Calculated properties

r2SCAN+rVV10 gives Ag2AlBaSe4 (space group #23) an E above hull of 19 meV per atom, an energy of cohesion of 3.89 eV/atom, a DOS(EF) of 0.38 per eV per atom, an unenhanced Sommerfeld coefficient γ of 7.12 mJ/(mol K²) and a crystallographic density Dx of 5.69 g/cc.

DFT (r2SCAN) gives Fe3P8Pd (space group #10) an E above hull of 60 meV per atom, an energy of cohesion of 4.15 eV/atom, a DOS(EF) of 0.12 per eV per atom, an unenhanced Sommerfeld coefficient γ of 3.4 mJ/(mol K²) and a crystallographic density Dx of 5.38 g/cc.

DFT (r2SCAN) predicts that Mo4O3Zr9 (space group #194) has a vibrational entropy at 50 K of 27 J/(mol K), a vibrational entropy at 100 K of 125 J/(mol K), a vibrational entropy at 200 K of 314 J/(mol K), a vibrational entropy at 298 K of 451 J/(mol K), a vibrational entropy at 600 K of 715 J/(mol K) and a vibrational entropy at 1000 K of 917 J/(mol K).

PBEsol+DMFT gives Ge2V (space group #180) a Sommerfeld constant of 8.043 mJ/(mol K²).

DFT (r2SCAN) predicts that BaSrSi2 (space group Pmc21) has an E above hull of 26 meV per atom, an energy of cohesion of 3.81 eV/atom, a DOS(EF) of 0.20 per eV per atom, an unenhanced Sommerfeld coefficient γ of 1.88 mJ/(mol K²) and a crystallographic density Dx of 3.95 g/cc.

PBEsol+DMFT gives NbPt4Se10 (space group #12) a Sommerfeld constant of 12.71 mJ/(mol K²).

a learned potential, harmonic, on a structure that the potential relaxed and DFT didn't gives BaZnSi (space group P63/mmc) a MLIP ratio of the top to the bottom of the first phonon gap (1 if gapless) of 1.29, a ZPE (MLIP) of 26.8 meV per atom and a MLIP vibrational entropy S_vib at 298 K of 114.0 J/(mol K).

DFT (r2SCAN) gives Au6CaPd5 (space group #65) an E above hull of 27 meV per atom, an energy of cohesion of 3.87 eV/atom, a DOS(EF) of 0.35 per eV per atom, an unenhanced Sommerfeld coefficient γ of 9.8 mJ/(mol K²), a crystallographic density Dx of 14.36 g/cc and a formation energy with SOC of -0.284 eV/atom.

DFT (r2SCAN) predicts that V4MoSb4 (space group I4/m) has an E above hull of 60 meV per atom, an energy of cohesion of 4.02 eV/atom, a DOS(EF) of 0.87 per eV per atom, an unenhanced Sommerfeld coefficient γ of 18.45 mJ/(mol K²), a crystallographic density Dx of 7.42 g/cc and a formation energy with SOC of -0.183 eV/atom.

DFT (r2SCAN) gives Al2Co3W (space group #123) an E above hull of 48 meV per atom, an energy of cohesion of 5.20 eV/atom, a DOS(EF) of 0.36 per eV per atom, an unenhanced Sommerfeld coefficient γ of 5.04 mJ/(mol K²), a crystallographic density Dx of 9.53 g/cc and a formation energy with SOC of -0.305 eV/atom.

DFT (r2SCAN) predicts that AuIn2 with Sn substituted for 3 of the 14 In atoms has a relative volume of formation of 1.94 %, a formation enthalpy ΔHf of -0.280 eV/atom and an energy above the convex hull of competing phases of 0.0017 eV/atom.

PBEsol+DMFT predicts that VFeAs2 (space group Pmc21) has a Sommerfeld constant of 44.00 mJ/(mol K²).

DFT (r2SCAN) predicts that CuHf2Ru (space group #123) has an E above hull of 58 meV per atom, an energy of cohesion of 6.19 eV/atom, a DOS(EF) of 0.66 per eV per atom, an unenhanced Sommerfeld coefficient γ of 6.20 mJ/(mol K²), a crystallographic density Dx of 12.87 g/cc and a formation energy with SOC of -0.470 eV/atom.

DFT (r2SCAN) gives AgCaMg (space group #62) an E above hull of 0.0 meV per atom, an energy of cohesion of 2.49 eV/atom, a DOS(EF) of 0.50 per eV per atom, an unenhanced Sommerfeld coefficient γ of 3.51 mJ/(mol K²) and a crystallographic density Dx of 3.84 g/cc.

DFT (r2SCAN) predicts that BIr2LaZn2 (space group #123) has an E above hull of 23 meV per atom, an energy of cohesion of 5.18 eV/atom, a DOS(EF) of 0.19 per eV per atom, an unenhanced Sommerfeld coefficient γ of 2.70 mJ/(mol K²), a crystallographic density Dx of 11.2 g/cc and a formation energy with SOC of -0.615 eV/atom.

DFT (r2SCAN) gives NbCu (space group Cmcm) an E above hull of 77 meV per atom, an energy of cohesion of 5.10 eV/atom, a DOS(EF) of 0.62 per eV per atom, an unenhanced Sommerfeld coefficient γ of 2.92 mJ/(mol K²) and a crystallographic density Dx of 8.77 g/cc.